{"compound": "Na6WP4", "space_group": "P63mc", "method": "r²SCAN", "constant-volume heat capacity at 50 K [J/(mol K)]": 69, "constant-volume heat capacity at 100 K [J/(mol K)]": 164, "constant-volume heat capacity at 200 K [J/(mol K)]": 233, "constant-volume heat capacity at 298 K [J/(mol K)]": 253, "constant-volume heat capacity at 600 K [J/(mol K)]": 268, "constant-volume heat capacity at 1000 K [J/(mol K)]": 273}
{"compound": "KMoSbO5", "space_group": "P21/c, no. 14", "method": "r²SCAN", "constant-volume heat capacity at 50 K [J/(mol K)]": 45.6, "constant-volume heat capacity at 100 K [J/(mol K)]": 89.6, "constant-volume heat capacity at 200 K [J/(mol K)]": 133.6, "constant-volume heat capacity at 298 K [J/(mol K)]": 156.0, "constant-volume heat capacity at 600 K [J/(mol K)]": 184.0, "constant-volume heat capacity at 1000 K [J/(mol K)]": 193.6}
{"compound": "CrSiSe3", "space_group": "R-3, no. 148", "method": "r²SCAN+rVV10", "constant-volume heat capacity at 50 K [J/(mol K)]": 30.0, "constant-volume heat capacity at 100 K [J/(mol K)]": 68.5, "constant-volume heat capacity at 200 K [J/(mol K)]": 101.0, "constant-volume heat capacity at 298 K [J/(mol K)]": 112.0, "constant-volume heat capacity at 600 K [J/(mol K)]": 121.0, "constant-volume heat capacity at 1000 K [J/(mol K)]": 123.5}
{"compound": "Cs3MnF7", "space_group": "P4/mbm, no. 127", "method": "r²SCAN+U", "constant-volume heat capacity at 50 K [J/(mol K)]": 101, "constant-volume heat capacity at 100 K [J/(mol K)]": 157, "constant-volume heat capacity at 200 K [J/(mol K)]": 213, "constant-volume heat capacity at 298 K [J/(mol K)]": 239, "constant-volume heat capacity at 600 K [J/(mol K)]": 264, "constant-volume heat capacity at 1000 K [J/(mol K)]": 271}
{"compound": "clinopyroxene SrMnGe2O6", "method": "r²SCAN+U", "constant-volume heat capacity at 50 K [J/(mol K)]": 31, "constant-volume heat capacity at 100 K [J/(mol K)]": 86, "constant-volume heat capacity at 200 K [J/(mol K)]": 155, "constant-volume heat capacity at 298 K [J/(mol K)]": 190, "constant-volume heat capacity at 600 K [J/(mol K)]": 230, "constant-volume heat capacity at 1000 K [J/(mol K)]": 242}
{"compound": "chalcopyrite ZnSiAs2", "method": "r²SCAN", "constant-volume heat capacity at 50 K [J/(mol K)]": 23.6, "constant-volume heat capacity at 100 K [J/(mol K)]": 52.0, "constant-volume heat capacity at 200 K [J/(mol K)]": 80.0, "constant-volume heat capacity at 298 K [J/(mol K)]": 89.6, "constant-volume heat capacity at 600 K [J/(mol K)]": 97.2, "constant-volume heat capacity at 1000 K [J/(mol K)]": 98.8}
{"compound": "K2NaGaAs2", "space_group": "Ibam, no. 72", "method": "r²SCAN+rVV10", "constant-volume heat capacity at 50 K [J/(mol K)]": 57.0, "constant-volume heat capacity at 100 K [J/(mol K)]": 108.6, "constant-volume heat capacity at 200 K [J/(mol K)]": 136.8, "constant-volume heat capacity at 298 K [J/(mol K)]": 144.0, "constant-volume heat capacity at 600 K [J/(mol K)]": 148.2, "constant-volume heat capacity at 1000 K [J/(mol K)]": 149.4}
{"compound": "CsInP2O7", "space_group": "P21/c, no. 14", "method": "r²SCAN", "constant-volume heat capacity at 50 K [J/(mol K)]": 46, "constant-volume heat capacity at 100 K [J/(mol K)]": 91, "constant-volume heat capacity at 200 K [J/(mol K)]": 150, "constant-volume heat capacity at 298 K [J/(mol K)]": 185, "constant-volume heat capacity at 600 K [J/(mol K)]": 239, "constant-volume heat capacity at 1000 K [J/(mol K)]": 260}